K3TaS4 (I-43m) | G0W0 from r2SCAN, before the exciton | one-shot GW bandgap before subtracting the exciton binding energy 4.43 eV
indium(I) chloride (InCl) (Cmcm) | G0W0 from r2SCAN, before the exciton | one-shot GW bandgap before subtracting the exciton binding energy 2.14 eV
RbMgHF2 (P4/mmm) | G0W0 from r2SCAN, before the exciton | one-shot GW bandgap before subtracting the exciton binding energy 9.45 eV
cubic RbClO4 (F-43m) | G0W0 from r2SCAN, before the exciton | one-shot GW bandgap before subtracting the exciton binding energy 9.27 eV
BaB2O4 (R3c) | G0W0 from r2SCAN, before the exciton | one-shot GW bandgap before subtracting the exciton binding energy 7.89 eV
NaPdPCl6 (P-1) | G0W0 from r2SCAN, before the exciton | one-shot GW bandgap before subtracting the exciton binding energy 4.15 eV
lithium tetrahydroberyllate (Li2BeH4) (R-3) | G0W0 from r2SCAN, before the exciton | one-shot GW bandgap before subtracting the exciton binding energy 7.69 eV
strontium fluorosilicate (SrSiF6) (R-3m) | G0W0 from r2SCAN, before the exciton | one-shot GW bandgap before subtracting the exciton binding energy 12.81 eV
scheelite-type strontium molybdate | G0W0 from r2SCAN, before the exciton | one-shot GW bandgap before subtracting the exciton binding energy 6.22 eV